Simulation summary

GaInSTe (Pmn21) was studied in PET-OMAD-S (machine-learned potential), where its cell volume V equals 202.3 Å³, its number of formula units Z equals 2 and its volume per atom equals 25.28 Å³. Within PBEsol, Ag2Se (P212121) is found to have a unit-cell volume of 228.7 Å³ and a number of atoms in the cell of 12. Within r2SCAN, Be8HfTi3 (Fmmm) is found to have a unit-cell volume of 566.7 Å³, a number of atoms in the cell of 48 and a volume per atom of 11.81 Å³. Co2Ge2TiZr (Pmn21) was studied in PET-OMat-S (machine-learned potential), where its cell volume equals 177.5 Å³ and its number of formula units Z equals 2. Within AM05, C2MoSi (P3m1) is found to have a cell volume of 91.66 Å³ and a number of atoms in the cell of 8. Within HSE06, AgB2O6Ta (R-3) is found to have a cell volume (hexagonal axes, 30 atoms) of 346.5 Å³. Within r2SCAN, Bi2RuTi6 (P-62m) is found to have a cell volume V (9 atoms) of 169.0 Å³ and a volume per atom of 18.78 Å³. C5GeSi4 (P3m1) was studied in PET-MAD-S 1.6+D3(BJ) (machine-learned potential), where its unit-cell volume (10 atoms) equals 105.5 Å³ and its volume per atom equals 10.55 Å³.